{"compound": "As2OS2", "space_group": "P-1", "method": "r2SCAN+rVV10", "K/G": 1.39, "compressional wave velocity [km/s]": 3.25, "shear wave velocity [km/s]": 1.97, "mean sound speed [km/s]": 2.17, "T_Debye [K]": 238, "minimum lattice contribution to the thermal conductivity [W/(m K)]": 0.54}
{"compound": "manganese selenite", "space_group": "Pnma", "method": "r2SCAN+U", "K/G": 2.06, "compressional wave velocity [km/s]": 5.47, "shear wave velocity [km/s]": 2.97, "mean sound speed [km/s]": 3.31, "T_Debye [K]": 426, "minimum lattice contribution to the thermal conductivity [W/(m K)]": 1.2}
{"compound": "BaCa3Mg4", "space_group": "P4/mmm", "method": "r²SCAN", "remark": "metallic, and in good metals electrons carry most of the heat", "K/G": 1.77, "compressional wave velocity [km/s]": 4.27, "shear wave velocity [km/s]": 2.42, "mean sound speed [km/s]": 2.70, "T_Debye [K]": 248, "minimum lattice contribution to the thermal conductivity [W/(m K)]": 0.48}
{"compound": "NiPd6Zn", "space_group": "P4/mmm", "method": "r²SCAN", "remark": "metallic, and in good metals electrons carry most of the heat", "K/G": 3.57, "compressional wave velocity [km/s]": 4.67, "shear wave velocity [km/s]": 2.11, "mean sound speed [km/s]": 2.38, "T_Debye [K]": 292, "minimum lattice contribution to the thermal conductivity [W/(m K)]": 0.84}
{"compound": "silver(II) fluoride", "space_group": "Cmce", "method": "r²SCAN", "K/G": 2.66, "compressional wave velocity [km/s]": 3.72, "shear wave velocity [km/s]": 1.86, "mean sound speed [km/s]": 2.09, "T_Debye [K]": 259, "minimum lattice contribution to the thermal conductivity [W/(m K)]": 0.72}
{"compound": "GeSbTe3", "space_group": "R-3", "method": "r2SCAN+rVV10", "K/G": 1.74, "compressional wave velocity [km/s]": 2.76, "shear wave velocity [km/s]": 1.58, "mean sound speed [km/s]": 1.75, "T_Debye [K]": 163, "minimum lattice contribution to the thermal conductivity [W/(m K)]": 0.32}
{"compound": "RhNiFeNb", "space_group": "Pmmm", "method": "r²SCAN", "remark": "metallic, and in good metals electrons carry most of the heat", "K/G": 1.97, "compressional wave velocity [km/s]": 6.10, "shear wave velocity [km/s]": 3.35, "mean sound speed [km/s]": 3.74, "T_Debye [K]": 470, "minimum lattice contribution to the thermal conductivity [W/(m K)]": 1.3}
{"compound": "SnAu5Si", "space_group": "P4/mmm", "method": "r²SCAN", "remark": "metallic, and in good metals electrons carry most of the heat", "K/G": 7.42, "compressional wave velocity [km/s]": 3.10, "shear wave velocity [km/s]": 1.05, "mean sound speed [km/s]": 1.19, "T_Debye [K]": 134, "minimum lattice contribution to the thermal conductivity [W/(m K)]": 0.41}
{"compound": "Ga4Cu3Se8", "space_group": "P-4", "method": "r²SCAN", "remark": "metallic, and in good metals electrons carry most of the heat", "K/G": 2.21, "compressional wave velocity [km/s]": 4.07, "shear wave velocity [km/s]": 2.16, "mean sound speed [km/s]": 2.42, "T_Debye [K]": 254, "minimum lattice contribution to the thermal conductivity [W/(m K)]": 0.58}
{"compound": "SnGa3Pt4Ca2", "space_group": "P-4m2", "method": "r²SCAN", "remark": "metallic, and in good metals electrons carry most of the heat", "K/G": 3.86, "compressional wave velocity [km/s]": 3.91, "shear wave velocity [km/s]": 1.71, "mean sound speed [km/s]": 1.94, "T_Debye [K]": 215, "minimum lattice contribution to the thermal conductivity [W/(m K)]": 0.57}
{"compound": "ruarsite (RuAsS)", "space_group": "P21/c", "method": "r²SCAN", "K/G": 1.44, "compressional wave velocity [km/s]": 6.70, "shear wave velocity [km/s]": 4.02, "mean sound speed [km/s]": 4.45, "T_Debye [K]": 523, "minimum lattice contribution to the thermal conductivity [W/(m K)]": 1.3}
{"compound": "copper(II) tetrafluoroborate", "space_group": "C2/m", "method": "r2SCAN+rVV10", "K/G": 1.90, "compressional wave velocity [km/s]": 3.14, "shear wave velocity [km/s]": 1.75, "mean sound speed [km/s]": 1.95, "T_Debye [K]": 257, "minimum lattice contribution to the thermal conductivity [W/(m K)]": 0.73}